Crystal	Symmetry	Case	measured	Functional	Remark	Result
CsPo	P6_3/mmc	-	-	r2SCAN	-	atomic volume 56.5 Å3/atom
La2TiZnAs2O2	P-4m2	-	-	r2SCAN	-	formation energy per atom -2.13 eV per atom
Mo2Re2S5Se3	Pm	-	-	r2SCAN+D3(BJ)	-	DOS near E_F (about ±0.4 eV) 0.399 states/eV per atom
Sc4GeTe4	C2/m	-	-	r2SCAN+rVV10	-	vibrational Helmholtz free energy at 50 K 27 meV per atom; vibrational Helmholtz free energy at 100 K 22 meV per atom; vibrational Helmholtz free energy at 200 K 1 meV per atom; vibrational Helmholtz free energy at 298 K -32 meV per atom; vibrational Helmholtz free energy at 600 K -175 meV per atom; vibrational Helmholtz free energy at 1000 K -424 meV per atom
beta-gallium monoselenide	P6_3/mmc	-0.75% uniaxial deformation along [1-100]	unstrained GaSe (hexagonal, P63/mmc): density = 5.03 g/cm³; unstrained GaSe (β, P63/mmc): a = 3.75 Å	r2SCAN+D3(BJ)	-	cell parameter a 3.734 Å; unit-cell parameter c 16.14 Å; mass density 5.043 g/cm³; nearest-neighbor distance averaged over all atoms 2.439 Å; min. Se–1NN distance 2.449 Å; maximum first-shell bond length around selenium 2.454 Å
Sc4BSb2	I4/mmm	-	-	optB88-vdW	-	computed bandgap 0.00 eV
amorphous As50Te40Se10	-	-	-	r2SCAN+rVV10	a learned potential made the glass	high-frequency dielectric constant 16.0; ε(0) 25.2
Ti3Ni4Bi2Sb2	I-42m	n-type carriers	-	r2SCAN+SOC	The undoped crystal's own electrons and holes change the coefficient by 10 μV/K or more up to 10¹⁹ per cm³ at 600 K and up to 10²⁰ at 900 K, and the second set's often at heavier doping and lower temperature too. Those values hang on the gap, and on giving electrons and holes the same relaxation time. HSE06 gives these bands a gap of 0.63 eV	(S²σ/τ)_max at T = 300 K subject to abs(S) ≥ 100 μV/K 13 ×10¹⁰ W/(m K² s)
orthorhombic dicalcium silicide	-	at T = 600 K	-	r2SCAN	-	heat-carrier mean free path (median) 5.5 nm; median speed of heat-carrying phonons 2.7 km/s; median lifetime of the phonons responsible for heat conduction 1.9 ps
Hf3NiPd2Ga3	P-6	-	-	r2SCAN	-	occupation n_4s per Ga atom 1.1; occupied Ga 4s band center relative to the Fermi level -7.13 eV; occupation n_4p per Ga atom 2.5; occupied Ga 4p band center relative to the Fermi level -3.09 eV
BaCo4Sn6	I-42m	-	-	r2SCAN	-	μ_0M_s 0.11 T; electron spin polarisation at ε_F 99 %
Ca4PtO6	R-3c	-	-	r2SCAN	-	averaged Ca self-IFC 131 N/m; averaged Pt self-IFC 705 N/m; averaged O self-IFC 172 N/m
carbonyl sulphide	R3m	ε_biax = -1% in the (10-10) plane	-	rVV10	-	strain energy E_s 0.332 meV per atom; average in-plane normal stress (+ tensile, − compressive) -0.268 GPa
Nb3N5	Cmcm	-	-	r2SCAN, at 300 K with vibrations	-	V(300 K) from r2SCAN with phonon contributions 12.95 Å3/atom
CdGe2O5	P-1	-	-	r2SCAN	-	root-mean-square displacement of cadmium atoms along a at 298 K 0.076 Å; rms vibrational amplitude of Cd in the b direction at 298 K 0.079 Å; Cd c-axis RMS displacement at 298 K 0.112 Å; root-mean-square displacement of germanium atoms along a at 298 K 0.061 Å; rms vibrational amplitude of Ge in the b direction at 298 K 0.059 Å; Ge c-axis RMS displacement at 298 K 0.059 Å
KGeClF2	P21/m	-	-	r2SCAN	-	energy above the hull (EAH) 52 meV per atom; cohesive energy E_c 3.80 eV per atom; mass density 2.76 g/cm³
CsAgO	I4/mmm	-	-	r2SCAN+rVV10 shifted to the HSE06 gap	-	computed optical absorption onset relative to E_g 0.50 eV; direct absorption onset at α = 10 μm⁻¹ 3.88 eV; α_dir(589 nm) 0.00 per μm; ideal solar cell efficiency for a 0.5 μm thick absorber with direct absorption only 2.2 %
UNi2	P6_3/mmc	-	-	r2SCAN	-	optical dielectric constant (real part, 633 nm) -1.1; absorptive part ε_2 of the complex permittivity for 633 nm light 34
Ba3Sr2CaTe6	C2/m	-	-	r2SCAN+rVV10	-	Pugh's ductility index (B/G) 1.68; longitudinal wave speed c_L 3.57 km/s; shear wave velocity 2.06 km/s; v_m 2.29 km/s; Θ_D 201 K; minimum lattice thermal conductivity 0.37 W/m·K
MnPtGeO6	P-31c	at T = 600 K	-	r2SCAN+U	-	wavenumber below which modes carry 50% of the heat in a polycrystal with 100 nm grains 104 1/cm; wavenumber below which modes carry 90% of the heat in a polycrystal with 100 nm grains 295 1/cm
monolayer HfSe2/Ta (111) interface	-	-	-	r2SCAN+rVV10 with HSE06 band edges	this method failed a lab check: a barrier's change between two contacts, against spectra	Schottky barrier Φ_n 0.259 eV; Schottky barrier Φ_p 0.877 eV
Ca2AuGa4Al3	P-4m2	-	-	r2SCAN	-	DOS at the Fermi level 0.22 per eV per atom
PrOs4P12	Im-3	-	-	r2SCAN	-	optical absorption per unit volume of a small spherical particle in water between 400 and 700 nm 6.0 μm²/μm³; optical absorption per unit volume of a small spherical particle in water between 700 and 1350 nm 1.7 μm²/μm³
Hg2SnSiAs4	I-4	holes	-	r2SCAN+SOC	The undoped crystal's own electrons and holes change the coefficient by 10 μV/K or more up to 10¹⁹ per cm³ at 300 K, up to 10²⁰ at 600 K and up to 10²⁰ at 900 K, and the second set's often at heavier doping and lower temperature too. Those values, of which some even have their sign reversed, hang on the gap, and on giving electrons and holes the same relaxation time. r2SCAN usually makes a gap too narrow	Seebeck coefficient at 300 K and a carrier concentration of 1e+18 cm⁻³ -18 μV/K; Seebeck coefficient at 300 K and a carrier concentration of 1e+19 cm⁻³ 182 μV/K; Seebeck coefficient at 300 K and a carrier concentration of 1e+20 cm⁻³ 117 μV/K; Seebeck coefficient at 300 K and a carrier concentration of 1e+21 cm⁻³ 43 μV/K